CuSnAsSe$_{3}$ in P2$_{1}$/m / DFT-r2SCAN / energy above hull: 125 meV/atom / cohesive energy: 3.12 eV/atom / density: 5.72 g/cm³ / formation energy with spin-orbit coupling: -0.179 eV/atom
potassium tetrafluorogallate in Cmcm / DFT-r2SCAN / energy above hull: 0.0 meV/atom / cohesive energy: 4.23 eV/atom / density: 3.49 g/cm³
Cs$_{3}$Rb$_{2}$CuSb$_{2}$ in R-3m / r2SCAN+rVV10 / energy above hull: 38 meV/atom / cohesive energy: 2.19 eV/atom / density: 4.35 g/cm³ / formation energy with spin-orbit coupling: -0.477 eV/atom
C$_{14}$H$_{15}$Cl$_{2}$HgN$_{3}$ in P-1 / r2SCAN+rVV10 / energy above hull: 218 meV/atom / cohesive energy: 4.69 eV/atom / density: 2.27 g/cm³ / formation energy with spin-orbit coupling: -0.102 eV/atom